First-principles data

RbLaSi₂Te₂O₁₂ (P312, trigonal) was studied in a learned potential, harmonic, at constant volume, on a structure that the potential relaxed and DFT didn't, where its harmonic vibrational heat capacity at T = 298 K using a machine-learning force field (MLFF) equals 304 J/(mol K).

Within r2SCAN+U, FePd₂F₈ (C2/m, monoclinic) is found to have a distance to the convex hull of 84 meV/atom, a DOS at EF of 0.11 per eV per atom, a γ_bare of 2.9 mJ/(mol K²) and a ρ_calc of 4.96 g cm⁻³.

V4CrFe (P4/mmm) (+1% biaxial strain in the (001) plane) was studied in PBEsol+DMFT, where its Sommerfeld coefficient equals 11.490 mJ/(mol K²).

ordered Ta₀.₇₅Nb₀.₂₅Cr₂ (P3m1, trigonal) was studied in r2SCAN meta-GGA, where its distance to the convex hull equals 97 meV/atom, its cohesive energy Ec equals 4.76 eV per atom, its DOS at EF equals 0.79 per eV per atom, its γ_bare equals 5.61 mJ/(mol K²), its ρ_calc equals 10.62 g cm⁻³ and its energy of formation including the spin-orbit interaction equals 0.090 eV per atom.

ordered ScIn₁.₅Ga₁.₅ (Pmmm, orthorhombic) was studied in r2SCAN meta-GGA, where its distance to the convex hull equals 39 meV/atom, its cohesive energy Ec equals 3.39 eV per atom, its DOS at EF equals 0.42 per eV per atom, its γ_bare equals 3.96 mJ/(mol K²) and its ρ_calc equals 6.72 g cm⁻³.

Within r2SCAN meta-GGA, ScRh₃C (Pm3̄m, cubic) is found to have a distance to the convex hull of 75 meV/atom, a cohesive energy Ec of 6.14 eV per atom, a DOS at EF of 0.09 per eV per atom, a γ_bare of 1.05 mJ/(mol K²) and a ρ_calc of 9.01 g cm⁻³.

CaNiRhO4 (C2/c) was studied in r2SCAN+U, where its distance to the convex hull equals 81 meV/atom, its DOS at EF equals 0.14 per eV per atom, its γ_bare equals 2.31 mJ/(mol K²) and its ρ_calc equals 5.48 g cm⁻³.

Within r2SCAN+rVV10, BaGa₂SiSe₆ (P1, triclinic) is found to have a S_vib(50 K) of 61 J/(mol K), a S_vib(100 K) of 151 J/(mol K), a S_vib(200 K) of 284 J/(mol K), a S_vib(298 K) of 374 J/(mol K), a S_vib(600 K) of 541 J/(mol K) and a S_vib(1000 K) of 667 J/(mol K).

Ti₂FeRh₅B₂ (P4/mbm, tetragonal) was studied in r2SCAN meta-GGA, where its distance to the convex hull equals 63 meV/atom, its cohesive energy Ec equals 6.01 eV per atom, its DOS at EF equals 0.52 per eV per atom, its γ_bare equals 12.3 mJ/(mol K²) and its ρ_calc equals 9.11 g cm⁻³.

SnTaO₃ (C2, monoclinic) was studied in r2SCAN meta-GGA, where its distance to the convex hull equals 108 meV/atom, its cohesive energy Ec equals 6.31 eV per atom, its DOS at EF equals 0.009 per eV per atom, its γ_bare equals 0.10 mJ/(mol K²), its ρ_calc equals 6.91 g cm⁻³ and its energy of formation including the spin-orbit interaction equals -2.356 eV per atom.

Within DFT (PBEsol), TaCr (Pm3̄m, cubic) is found to have a mean linear expansion coefficient α at room temperature of 6.287 ppm/°C, a Grüneisen parameter at room temperature of 1.634, a Cp at room temperature of 47.96 J/(mol K) and an entropy S at T = 298.15 K of 60.78 J/(mol K).

Within r2SCAN meta-GGA, Ti4Ir7Si6 (Im-3m) is found to have a distance to the convex hull of 39 meV/atom, a cohesive energy Ec of 6.60 eV per atom, a DOS at EF of 0.28 per eV per atom, a γ_bare of 11.1 mJ/(mol K²), a ρ_calc of 11.57 g cm⁻³ and an energy of formation including the spin-orbit interaction of -0.905 eV per atom.

RbZnBP₂O₈ (P1̄, triclinic) was studied in r2SCAN meta-GGA, where its S_vib(50 K) equals 29 J/(mol K), its S_vib(100 K) equals 75 J/(mol K), its S_vib(200 K) equals 160 J/(mol K), its S_vib(298 K) equals 230 J/(mol K), its S_vib(600 K) equals 399 J/(mol K) and its S_vib(1000 K) equals 547 J/(mol K).

Ca₂Pd₃O₈ (C2/m, monoclinic) was studied in r2SCAN meta-GGA, where its S_vib(50 K) equals 12 J/(mol K), its S_vib(100 K) equals 47 J/(mol K), its S_vib(200 K) equals 138 J/(mol K), its S_vib(298 K) equals 224 J/(mol K), its S_vib(600 K) equals 416 J/(mol K) and its S_vib(1000 K) equals 573 J/(mol K).

Within PBEsol+DMFT, Ir₂RhCo₄Ni (P4/mmm, tetragonal) is found to have a Sommerfeld coefficient of 49.704 mJ/(mol K²).

Within r2SCAN meta-GGA, LiCoC₄O₄ (P4̄3m, cubic) is found to have a heat capacity at constant volume (50 K) of 63 J/(mol K), a heat capacity at constant volume (100 K) of 91 J/(mol K), a heat capacity at constant volume (200 K) of 138 J/(mol K), a heat capacity at constant volume (298 K) of 169 J/(mol K), a heat capacity at constant volume (600 K) of 208 J/(mol K) and a heat capacity at constant volume (1000 K) of 228 J/(mol K).

Nd₂Ru₃Ge₅ (Ibam, orthorhombic) was studied in r2SCAN meta-GGA, where its distance to the convex hull equals 0.0 meV/atom, its DOS at EF equals 0.16 per eV per atom, its γ_bare equals 3.7 mJ/(mol K²) and its ρ_calc equals 8.73 g cm⁻³.

Within r2SCAN+rVV10, ordered SnSe₀.₂₅S₀.₇₅ (Pm, monoclinic) is found to have a S_vib(50 K) of 13.8 J/(mol K), a S_vib(100 K) of 33.2 J/(mol K), a S_vib(200 K) of 61.4 J/(mol K), a S_vib(298 K) of 80.0 J/(mol K), a S_vib(600 K) of 114.0 J/(mol K) and a S_vib(1000 K) of 139.4 J/(mol K).

Within r2SCAN meta-GGA, amorphous Co₀.₇Hf₀.₁₈Al₀.₁₂ (remark: a learned potential made the glass) is found to have a S_vib(300 K) of 3.82 k_B per atom and a ZPE of 34.6 meV/atom.

Within r2SCAN meta-GGA, BaAuSi (P6̄m2, hexagonal) is found to have a distance to the convex hull of 48 meV/atom, a cohesive energy Ec of 4.04 eV per atom, a DOS at EF of 0.64 per eV per atom, a γ_bare of 4.53 mJ/(mol K²), a ρ_calc of 7.37 g cm⁻³ and an energy of formation including the spin-orbit interaction of -0.684 eV per atom.

Within r2SCAN meta-GGA, SrPtAl11 (C2/m) is found to have a distance to the convex hull of 78 meV/atom, a cohesive energy Ec of 3.87 eV per atom, a DOS at EF of 0.34 per eV per atom, a γ_bare of 10.5 mJ/(mol K²), a ρ_calc of 4.22 g cm⁻³ and an energy of formation including the spin-orbit interaction of -0.251 eV per atom.

SrCuGa2Al (I-4m2) was studied in r2SCAN meta-GGA, where its distance to the convex hull equals 75 meV/atom, its cohesive energy Ec equals 3.39 eV per atom, its DOS at EF equals 0.32 per eV per atom, its γ_bare equals 3.80 mJ/(mol K²) and its ρ_calc equals 5.35 g cm⁻³.

CrVSe₄ (P2/m, monoclinic) was studied in r2SCAN+rVV10, where its distance to the convex hull equals 43 meV/atom, its cohesive energy Ec equals 3.99 eV per atom, its DOS at EF equals 0.49 per eV per atom, its γ_bare equals 6.96 mJ/(mol K²) and its ρ_calc equals 5.65 g cm⁻³.

Within r2SCAN+rVV10, CaNb₂F₁₂ (C2, monoclinic) is found to have a S_vib(50 K) of 51 J/(mol K), a S_vib(100 K) of 138 J/(mol K), a S_vib(200 K) of 286 J/(mol K), a S_vib(298 K) of 400 J/(mol K), a S_vib(600 K) of 633 J/(mol K) and a S_vib(1000 K) of 818 J/(mol K).

Within PBEsol+DMFT, Ag5RhPt2 (P3m1) (on the lattice of Fe5RhPt2) is found to have a Sommerfeld coefficient of 15.104 mJ/(mol K²).

Within PBEsol+DMFT, ordered FeS₀.₂₅Te₀.₇₅ (P4mm, tetragonal) (under biaxial strain of +4.5% in the (001) plane) is found to have a Sommerfeld coefficient of 15.248 mJ/(mol K²).

Within r2SCAN meta-GGA, Ni₃AuSn₆ (R3̄m, rhombohedral) is found to have a distance to the convex hull of 5 meV/atom, a cohesive energy Ec of 3.86 eV per atom, a DOS at EF of 0.38 per eV per atom, a γ_bare of 8.9 mJ/(mol K²), a ρ_calc of 9.07 g cm⁻³ and an energy of formation including the spin-orbit interaction of -0.163 eV per atom.

YCoNi (P6̄m2, hexagonal) was studied in r2SCAN meta-GGA, where its distance to the convex hull equals 121 meV/atom, its cohesive energy Ec equals 4.64 eV per atom, its DOS at EF equals 0.24 per eV per atom, its γ_bare equals 1.68 mJ/(mol K²) and its ρ_calc equals 6.65 g cm⁻³.

Within r2SCAN+rVV10, Mn2CrS6 (C2/m) is found to have a distance to the convex hull of 48 meV/atom, a cohesive energy Ec of 4.02 eV per atom, a DOS at EF of 0.29 per eV per atom, a γ_bare of 6.21 mJ/(mol K²) and a ρ_calc of 3.58 g cm⁻³.

Rb₃PbCe₂S₆ (C2/m, monoclinic) was studied in r2SCAN+rVV10, where its distance to the convex hull equals 0.0 meV/atom, its cohesive energy Ec equals 4.49 eV per atom, its DOS at EF equals 0.90 per eV per atom, its γ_bare equals 25.4 mJ/(mol K²), its ρ_calc equals 4.46 g cm⁻³ and its energy of formation including the spin-orbit interaction equals -1.741 eV per atom.

Within r2SCAN meta-GGA, Ba₅SrPt₃ (P2/m, monoclinic) is found to have a distance to the convex hull of 4 meV/atom, a cohesive energy Ec of 3.94 eV per atom, a DOS at EF of 0.33 per eV per atom, a γ_bare of 7.02 mJ/(mol K²), a ρ_calc of 5.88 g cm⁻³ and an energy of formation including the spin-orbit interaction of -0.666 eV per atom.

Within r2SCAN meta-GGA, amorphous Ti₀.₅₅Al₀.₂₇Nb₀.₁₈ (remark: a learned potential made the glass; some cells are partly ordered) is found to have an electronic density of states at the Fermi energy of 0.95 per eV per atom and an unrenormalised electronic heat capacity coefficient of 2.6 ×10⁻⁴ k_B/K per atom.